Computed values

compound  symmetry  case  functional  result
SnTe₂  P3̄m1, No. 164  -  r²SCAN+rVV10  Sn 5s partial density of states at the Fermi level per eV per Sn atom 0.10; Sn 5p partial density of states at the Fermi level per eV per Sn atom 0.020; Te 5s partial density of states at the Fermi level per eV per Te atom 0.007; Te 5p partial density of states at the Fermi level per eV per Te atom 0.40
Pt3Au2  P-3m1  -  MS0  E_form 0.07 eV atom⁻¹
Al₃Zr₂Si₂  C2/m, No. 12  -  DFT-r2SCAN  real part of the dielectric function at 633 nm 4.2; ε2 at 633 nm 21
RuLaCa₂O₆  Pc, No. 7  -  DFT-HSE06  calculated Eg^dir 2.84 eV
Sr₆YScB₆O₁₈  R3̄, No. 148  -  DFT-r2SCAN  average phonon frequency of the Sr atoms 134 cm-1; average phonon frequency of the Y atoms 184 cm-1; average phonon frequency of the Sc atoms 305 cm-1; average phonon frequency of the B atoms 901 cm-1; average phonon frequency of the O atoms 463 cm-1
RaBi₆O₂₀P₄  P1̄, No. 2  -  DFT-r2SCAN  energy above the ground-state hull 0.0 meV per atom; cohesive energy 4.83 eV atom⁻¹; mass density 7.24 g/cc; formation energy with SOC -1.977 eV atom⁻¹
Er₂Ba₃O₅Cl₂  I4/mmm, No. 139  -  r²SCAN shifted to the HSE06 gap  n(0) 1.87; ε∞ 3.50; refractive index at 589 nm 1.90; optical anisotropy Δn in the long-wavelength limit 0.008; birefringence at 589 nm 0.009; Abbe value 43
W₂Ta₅  R3̄m, No. 166  (0001) face, 6.5 Å thin film  HISS  electron work function 3.64 eV